DFT results

## nickel germanide (NiGe) (space group #191)
AM05 results
volume of the unit cell (6 atoms): 82.28 Å³

## Nb4As3P (space group C2)
PET-MAD-S 1.6+D3(BJ) (machine-learned potential) results
volume of the unit cell: 269.7 Å³
number of formula units Z: 2
volume per atom: 16.86 Å³

## In4Ga4As7Sb (space group #38)
PBEsol results
volume of the unit cell: 835.8 Å³
number of formula units Z: 2
volume per atom: 26.12 Å³

## SrMg2O3 (space group Immm)
r2SCAN+D3(BJ)-ATM results
volume of the unit cell: 145.1 Å³
number of atoms in the cell: 12

## ZrFeRhGa (space group #216)
PET-OMAD-S (machine-learned potential) results
volume of the unit cell: 228.4 Å³
number of atoms in the cell: 16

## Nb2Ta4Mo3 (space group #164)
PBEsol results
volume of the unit cell (9 atoms): 150.1 Å³
volume per atom: 16.68 Å³

## HfZrTi2Ge4Si4 (space group #5)
PBE results
volume of the unit cell: 393.1 Å³
number of atoms in the cell: 24

## neodymium oxybromide (NdOBr) (space group #129)
r2SCAN+D4 results
volume of the unit cell (Z = 2): 125.5 Å³

## Sr3Ge2Se7 (space group #14)
r2SCAN+rVV10 results
volume of the unit cell (Z = 4): 1327 Å³
volume per atom: 27.65 Å³

## BaAl (space group #74)
N12 results
volume of the unit cell: 246.7 Å³
number of formula units Z: 4

## InAl3Sb2As2 (space group #115)
PET-OMAD-S (machine-learned potential) results
volume of the unit cell: 218.0 Å³
number of formula units Z: 1

## stolzite (lead(II) tungstate)
PBEsol, at 300 K with vibrations, on the crystal relaxed again in that results
volume of the unit cell: 361.4 Å³
number of formula units Z: 4

## Lu3InS2O4 (space group #1)
r²SCAN results
volume of the unit cell (20 atoms): 341.7 Å³

## CuAgCdGeTe4 (space group #82)
rev-vdW-DF2 results
volume of the unit cell: 489.2 Å³
number of formula units Z: 2

## titania (TiO2) (space group #65)
r²SCAN results
volume of the unit cell (Z = 46): 1506 Å³

## YB2 (space group Cmcm)
HSE12+SOC results
volume of the unit cell: 167.0 Å³
number of atoms in the cell: 12